{"compound": "tetragonal Hg₅Cu", "space_group": "P4/mmm", "method": "r2SCAN+D4+SOC", "volume of the conventional unit cell [Å³]": 127.9, "number of formula units Z": 1}
{"compound": "6H-perovskite Ba₃LaRu₂O₉", "method": "r2SCAN", "volume of the conventional unit cell (30 atoms) [Å³]": 465.9}
{"compound": "trigonal ErSc₃In₂N₆", "space_group": "P3m1", "method": "PBEsol", "volume of the conventional unit cell [Å³]": 144.1, "number of formula units Z": 1, "volume per atom [Å³]": 12.01}
{"compound": "Sc3Pt2In", "space_group": "P4/mmm", "method": "PBEsol", "volume of the conventional unit cell (Z = 1) [Å³]": 113.1, "volume per atom [Å³]": 18.84}
{"compound": "NaNO3", "space_group": "Pnma", "method": "r2SCAN+rVV10", "volume of the conventional unit cell [Å³]": 230.2, "number of formula units Z": 4}
{"compound": "VO2F", "space_group": "Pnma", "method": "r2SCAN+rVV10", "volume of the conventional unit cell [Å³]": 187.8, "number of formula units Z": 4, "volume per atom [Å³]": 11.74}
{"compound": "rhombohedral K₃Au₄Zn₅", "space_group": "R3m", "method": "r2SCAN+rVV10", "volume of the conventional unit cell (hexagonal axes, 36 atoms) [Å³]": 750.2}
{"compound": "rhombohedral Cd₅S₄Se", "space_group": "R3m", "method": "PBE", "volume of the conventional unit cell (hexagonal axes, 30 atoms) [Å³]": 804.3, "volume per atom [Å³]": 26.81}
{"compound": "Cs2MgICl3", "space_group": "Immm", "method": "PBEsol+D3(BJ)", "volume of the conventional unit cell (14 atoms) [Å³]": 467.2, "volume per atom [Å³]": 33.37}
{"compound": "Hg3SSe2", "space_group": "P3m1", "method": "Stillinger-Weber (force field)", "volume of the conventional unit cell (Z = 2) [Å³]": 324.8}
{"compound": "ferberite (iron tungstate)", "method": "revPBE", "volume of the conventional unit cell (Z = 2) [Å³]": 138.4, "volume per atom [Å³]": 11.53}
{"compound": "BaSnF6", "space_group": "R-3", "method": "PBE", "remark": "doubtful", "volume of the conventional unit cell (hexagonal axes) [Å³]": 554.2, "number of formula units Z": 3, "volume per atom [Å³]": 23.09}
{"compound": "Cd2ZnBr6", "space_group": "P-3m1", "method": "LDA", "volume of the conventional unit cell (9 atoms) [Å³]": 232.3}
{"compound": "tetragonal Cr₅Ir", "space_group": "P4/mmm", "method": "SevenNet-l3i5 (machine-learned potential)", "volume of the conventional unit cell [Å³]": 73.91, "number of atoms in the cell": 6}
{"compound": "monoclinic SbO(AsO₄)", "space_group": "C2/c", "method": "r2SCAN+rVV10", "volume of the conventional unit cell (Z = 4) [Å³]": 369.9}
{"compound": "orthorhombic MnFeCo₂As₂", "space_group": "Pmc2₁", "method": "PBEsol", "volume of the conventional unit cell (12 atoms) [Å³]": 145.2}
{"compound": "tetragonal Ni₄CuAl₃", "space_group": "P4/mmm", "method": "PBEsol", "volume of the conventional unit cell (Z = 1) [Å³]": 92.13}
{"compound": "monoclinic Cd₂SbP₂I", "space_group": "C2/c", "method": "r2SCAN+rVV10", "volume of the conventional unit cell (24 atoms) [Å³]": 649.4}
{"compound": "AuCuSnBi", "space_group": "P3m1", "method": "PBEsol", "volume of the conventional unit cell (Z = 1) [Å³]": 86.92, "volume per atom [Å³]": 21.73}
{"compound": "MgZr2Be2", "space_group": "P4/mbm", "method": "PBE", "volume of the conventional unit cell [Å³]": 168.7, "number of atoms in the cell": 10}
{"compound": "cubic TlTaKrCl₆", "space_group": "F-43m", "method": "r2SCAN+rVV10", "volume of the conventional unit cell [Å³]": 999.0, "number of atoms in the cell": 36}
{"compound": "Cr2CoPd", "space_group": "P4/mmm", "method": "PET-OMat-S (machine-learned potential)", "volume of the conventional unit cell (4 atoms) [Å³]": 48.61, "volume per atom [Å³]": 12.15}
{"compound": "monoclinic HfPt", "space_group": "P2₁/m", "method": "HSE06", "volume of the conventional unit cell (4 atoms) [Å³]": 74.57, "volume per atom [Å³]": 18.64}
{"compound": "tetragonal AgY₂Sc", "space_group": "P4/mmm", "method": "MS-B86bl", "volume of the conventional unit cell (Z = 1) [Å³]": 108.1}